crystal & symmetry & case & method & elastic modulus C$_{33}$ [GPa] & elastic modulus C$_{44}$ [GPa] & Hill-averaged Poisson ratio & speed of sound (longitudinal, polycrystalline) [km s⁻¹] & aggregate shear-wave velocity V$_{S}$ [km s⁻¹] & Debye temperature Θ$_{D}$ from the average sound velocity [K] \\
\hline
K2Sn2PSb & P3m1 & - & PBEsol & 37.70 & 15.51 & 0.249 & 3.446 & 1.993 & 206.9 \\
Rh2NiZn4 & I4/mmm & - & PBEsol & 233.6 & 105.1 & 0.302 & 5.335 & 2.841 & 392.2 \\
Cd2SiTe4 & I-42m & - & PBEsol & 32.02 & 19.02 & 0.296 & 2.771 & 1.492 & 154.1 \\
AgNa$_{2}$Cl$_{3}$ & P$\bar{3}$m1 & same cell size and shape as KNa$_{2}$Cl$_{3}$ & LDA & 34.92 & 9.57 & 0.294 & 3.319 & 1.792 & 209.5 \\